First-principles data

Task: estimate the r2SCAN+D3(BJ)-ATM result for SiSSe in P3m1, #156.
Answer: unit cell volume (Z = 1) 60.01 Å³

Q: What does r2SCAN give for Tl$_2$CuIn$_3$Se$_6$ in R3m, #160?
A: The conventional cell volume (hexagonal axes, 36 atoms) is 923.4 Å³.

Q: What does r2SCAN give for K$_4$MnGa$_3$O$_8$(OH)$_4$ in P-4, #81?
A: The cell volume is 336.5 Å³ and the number of atoms in the cell is 24.

Q: What does r2SCAN+rVV10 give for Ba(OH)$_2$·H$_2$O in Pm, #6?
A: The unit cell volume is 82.24 Å³ and the number of atoms in the cell is 8.

Task: estimate the RPBE result for NaBH4 in P42/nmc.
Answer: unit cell volume 122.5 Å³ and number of atoms in the cell 12

Q: What does PBEsol give for HfTi2NbSi8 in Amm2?
A: The unit cell volume (24 atoms) is 350.0 Å³.

Q: What does HSE06 give for RbTlIn$_2$I$_2$Cl$_2$ in P2/m, #10?
A: The unit cell volume (8 atoms) is 332.1 Å³.

Task: estimate the r2SCAN+D3(BJ)-ATM result for SrPt2Ge in P63/mmc.
Answer: unit-cell volume (8 atoms) 172.8 Å³ and volume per atom 21.60 Å³

Task: estimate the PBEsol result for FeCo$_3$Zn$_4$ in P4/mmm, #123.
Answer: volume of the unit cell (Z = 1) 93.56 Å³

Q: What does PET-OMAD-S (machine-learned potential) give for HgZnSn$_2$P$_4$ in I-4, #82?
A: The unit cell volume is 377.0 Å³ and the number of atoms in the cell is 16.

Q: What does MS-PBEl give for CsRbCd2P2 in P4mm?
A: The conventional cell volume (6 atoms) is 182.5 Å³.

Task: estimate the RPBE result for MgHgTe2 in P-4m2.
Answer: unit-cell volume 145.8 Å³ and number of formula units Z 1